{"compound": "Ca2ThS3", "space_group": "P4/nmm", "method": "r2SCAN", "minimum plasma frequency over polarization directions [eV]": 1.12, "fraction of incident solar radiation absorbed by a flat surface [%]": 62, "T_vis (daylight, 200 nm thick film) [%]": 2}
{"compound": "NaCu₃S₈", "space_group": "R-3", "method": "r2SCAN", "minimum plasma frequency over polarization directions [eV]": 2.84, "fraction of incident solar radiation absorbed by a flat surface [%]": 53, "Q_LSP (−ε′/ε″) at 633 nm": 0.07, "spectral reflectance at 633 nm [%]": 22, "T_vis (daylight, 10 nm thick film) [%]": 86, "reflectance contrast between polarisations at 633 nm [points]": 26}